Within r2SCAN+rVV10, GeNiO12Ru2Sm2 (space group P312, trigonal) (remark: 4f moments left out) is found to have a net moment per formula unit of 0.00 μB.
AlH6LiNa2 (space group P21/c, monoclinic) was studied in PBEsol, where its net moment per formula unit equals 0.00 μB.
AsGaSeSi (space group R3m, rhombohedral) was studied in r2SCAN+rVV10, where its net moment per formula unit equals 0.00 μB.
CeNiSn (space group Pnma, orthorhombic) was studied in r2SCAN, where its net moment per formula unit equals 0.00 μB.